Task: estimate the DFT-r2SCAN result for La4Ni2Zn3 in C2/m.
Answer: energy above hull 39 meV/atom, cohesive energy 3.56 eV/atom, states at Fermi level 0.79 per eV per atom, unenhanced Sommerfeld coefficient 16.74 mJ/(mol K²) and density 6.95 g/cm³

Q: What does DFT-r2SCAN give for MnNi2Pt3 in Cmmm?
A: The energy above hull is 25 meV/atom, the cohesive energy is 5.26 eV/atom, the states at Fermi level is 0.71 per eV per atom, the unenhanced Sommerfeld coefficient is 10.02 mJ/(mol K²), the density is 15.36 g/cm³ and the formation energy with spin-orbit coupling is -0.318 eV/atom.

Q: What does DFT-r2SCAN give for B2Ni7Sc3 in P63/mmc?
A: The energy above hull is 0.0 meV/atom, the cohesive energy is 5.30 eV/atom, the states at Fermi level is 0.48 per eV per atom, the unenhanced Sommerfeld coefficient is 13.6 mJ/(mol K²) and the density is 6.59 g/cm³.

Task: estimate the DFT-r2SCAN result for Cu4P3Y in P4/nmm.
Answer: energy above hull 61 meV/atom, cohesive energy 4.24 eV/atom, states at Fermi level 0.14 per eV per atom, unenhanced Sommerfeld coefficient 2.56 mJ/(mol K²) and density 6.20 g/cm³

Q: What does r2SCAN, harmonic, at constant volume give for ErLiS2 in R-3m (element: Li)?
A: The harmonic heat capacity at 298 K by r2SCAN is 92.0 J/(mol K).

Task: estimate the DFT-r2SCAN result for PPu4S3 in I4/mmm.
Answer: energy above hull 0.0 meV/atom, cohesive energy 5.19 eV/atom, states at Fermi level 0.80 per eV per atom, unenhanced Sommerfeld coefficient 15.04 mJ/(mol K²), density 10.03 g/cm³ and formation energy with spin-orbit coupling -2.005 eV/atom

Q: What does DFT-r2SCAN give for Cr4Hf4Si7 in I4/mmm?
A: The energy above hull is 16 meV/atom, the cohesive energy is 5.36 eV/atom, the states at Fermi level is 0.49 per eV per atom, the unenhanced Sommerfeld coefficient is 17.1 mJ/(mol K²), the density is 8.33 g/cm³ and the formation energy with spin-orbit coupling is -0.560 eV/atom.

Q: What does DFT-r2SCAN give for N8SiTi7 in Fm-3m?
A: The heat capacity at constant pressure at 300 K is 307 J/(mol K), the specific heat at 300 K is 0.645 J/(g K) and the electrons part of heat capacity is 5 J/(mol K).

Q: What does DFT-r2SCAN give for AsBi2Hf4P in P-3m1?
A: The energy above hull is 2 meV/atom, the cohesive energy is 5.35 eV/atom, the states at Fermi level is 0.25 per eV per atom, the unenhanced Sommerfeld coefficient is 4.72 mJ/(mol K²), the density is 11.77 g/cm³ and the formation energy with spin-orbit coupling is -0.810 eV/atom.

Q: What does r2SCAN, harmonic give for CdHPd3 in Pm-3m (element: H)?
A: The ratio of the lowest phonon gap's upper edge to its lower (1 if there is no gap) by r2SCAN is 1.36, the zero-point energy by r2SCAN is 32.3 meV per atom, the vibrational entropy at 298 K by r2SCAN is 172.0 J/(mol K), the mean frequency of H's vibrations by r2SCAN is 368 cm⁻¹, the mean force constant of H by r2SCAN is 8 N/m and the root-mean-square displacement of H along one axis at 0 K by r2SCAN is 0.2154 Å.

Q: What does DFT-r2SCAN give for Ag3MgSr2 in Cm?
A: The energy above hull is 34 meV/atom, the cohesive energy is 2.55 eV/atom, the states at Fermi level is 0.49 per eV per atom, the unenhanced Sommerfeld coefficient is 6.96 mJ/(mol K²) and the density is 5.43 g/cm³.

Q: What does PBEsol+DMFT give for the (001) surface of Nb2Co7 in C2/m (5.8 Å film)?
A: The electronic heat capacity coefficient γ is 114.48 mJ/(mol K²).

Q: What does PBEsol+DMFT give for a (0001)-oriented surface of Au2In2Ni3 in R-3m (6.7 Å film)?
A: The electronic heat capacity coefficient γ is 15.029 mJ/(mol K²).

Q: What does DFT-r2SCAN give for MgPtSi in Pnma?
A: The vibrational entropy (50 K) is 11.1 J/(mol K), the vibrational entropy (100 K) is 31.5 J/(mol K), the vibrational entropy (200 K) is 67.2 J/(mol K), the vibrational entropy (298 K) is 93.0 J/(mol K), the vibrational entropy (600 K) is 142.5 J/(mol K) and the vibrational entropy (1000 K) is 180.3 J/(mol K).

Task: estimate the DFT-r2SCAN result for GdY2Mg3Pd2Ag in Amm2.
Answer: energy above hull 3 meV/atom, cohesive energy 3.70 eV/atom, states at Fermi level 0.74 per eV per atom, unenhanced Sommerfeld coefficient 15.75 mJ/(mol K²) and density 6.03 g/cm³

Task: estimate the PBEsol+DMFT result for CoFe4Mn in P3m1.
Answer: electronic heat capacity coefficient γ 26.964 mJ/(mol K²)

Q: What does PBEsol+DMFT give for Cu3O4Sr in Cmmm (-1.5% uniaxial strain along [010])?
A: The electronic heat capacity coefficient γ is 25.272 mJ/(mol K²).

Q: What does PBEsol+DMFT give for HfNb2MoC4 in C2/m?
A: The electronic heat capacity coefficient γ is 8.512 mJ/(mol K²).

Q: What does PBEsol+DMFT give for AlPdY2 in Amm2?
A: The electronic heat capacity coefficient γ is 9.176 mJ/(mol K²).

Task: estimate the DFT-r2SCAN result for Cu4Ga7Sc3 in C2/m.
Answer: energy above hull 6 meV/atom, cohesive energy 3.86 eV/atom, states at Fermi level 0.27 per eV per atom, unenhanced Sommerfeld coefficient 8.8 mJ/(mol K²) and density 6.65 g/cm³

Q: What does DFT-r2SCAN give for brannerite-type magnesium metavanadate (MgV2O6)?
A: The vibrational entropy (50 K) is 7.2 J/(mol K), the vibrational entropy (100 K) is 33.3 J/(mol K), the vibrational entropy (200 K) is 98.1 J/(mol K), the vibrational entropy (298 K) is 154.8 J/(mol K), the vibrational entropy (600 K) is 283.5 J/(mol K) and the vibrational entropy (1000 K) is 390.6 J/(mol K).
As measured, MgV2O6 (C2/m) has a standard entropy of 161 J/(mol K) (298 K).

Q: What does DFT-r2SCAN give for YbCdSn in P-62m?
A: The isochoric heat capacity (50 K) is 44.4 J/(mol K), the isochoric heat capacity (100 K) is 64.2 J/(mol K), the isochoric heat capacity (200 K) is 72.0 J/(mol K), the isochoric heat capacity (298 K) is 73.5 J/(mol K), the isochoric heat capacity (600 K) is 74.4 J/(mol K) and the isochoric heat capacity (1000 K) is 74.7 J/(mol K).

Q: What does PBEsol+DMFT give for AsNiTi in P63/mmc?
A: The electronic heat capacity coefficient γ is 5.460 mJ/(mol K²).

Q: What does PET-OMAD-S (machine-learned potential) give for hcp Ir in P63/mmc?
A: The entropy at 298.15 K is 35.53 J/(mol K).
As measured, Ir (fcc, Fm-3m) has a standard entropy of 36.4 J/(mol K) (298 K).

Q: What does DFT-r2SCAN give for BaMgZn in P21/c?
A: The energy above hull is 43 meV/atom, the cohesive energy is 1.86 eV/atom, the states at Fermi level is 0.63 per eV per atom, the unenhanced Sommerfeld coefficient is 4.47 mJ/(mol K²) and the density is 4.00 g/cm³.

Task: estimate the DFT-r2SCAN result for CrRh5Sc6 in Immm.
Answer: energy above hull 20 meV/atom, cohesive energy 5.45 eV/atom, states at Fermi level 0.26 per eV per atom, unenhanced Sommerfeld coefficient 7.4 mJ/(mol K²) and density 6.84 g/cm³

Q: What does PBEsol+DMFT give for a (101)-oriented surface of Al2NbPt3 in P4/mmm (5.5 Å film)?
A: The electronic heat capacity coefficient γ is 6.024 mJ/(mol K²).

Task: estimate the DFT-r2SCAN result for FLaTe in P4/nmm.
Answer: lowest optical phonon at the zone centre (negative if imaginary) 71.52 cm⁻¹, mean linear thermal expansion coefficient at 300 K 17.21 10⁻⁶/K, thermal expansion coefficient across the c axis at 300 K 17.13 10⁻⁶/K, thermal expansion coefficient along the c axis at 300 K 17.39 10⁻⁶/K, mean Grüneisen parameter at 300 K 2.180 and heat capacity at constant pressure at 300 K 73.92 J/(mol K)

Q: What does DFT-r2SCAN give for Al4Ge2LaNi in R-3m?
A: The energy above hull is 0.0 meV/atom, the cohesive energy is 4.41 eV/atom, the states at Fermi level is 0.18 per eV per atom, the unenhanced Sommerfeld coefficient is 3.28 mJ/(mol K²) and the density is 4.80 g/cm³.

Task: estimate the DFT-r2SCAN result for VIrGa in Cmcm.
Answer: energy above hull 35 meV/atom, cohesive energy 5.38 eV/atom, states at Fermi level 0.50 per eV per atom, unenhanced Sommerfeld coefficient 3.54 mJ/(mol K²), density 12.54 g/cm³ and formation energy with spin-orbit coupling -0.499 eV/atom

Q: What does PBEsol+DMFT give for Co4Ga3Hf in Im-3m?
A: The electronic heat capacity coefficient γ is 21.776 mJ/(mol K²).

Q: What does DFT-r2SCAN give for PdSi2Y6 in P-62m?
A: The energy above hull is 72 meV/atom, the cohesive energy is 4.84 eV/atom, the states at Fermi level is 0.72 per eV per atom, the unenhanced Sommerfeld coefficient is 15.30 mJ/(mol K²) and the density is 5.02 g/cm³.